Simulation summary

According to EAM (force field), Ta4NiCo (space group I422, tetragonal) has a volume of the unit cell (Z = 2) of 187.0 Å³.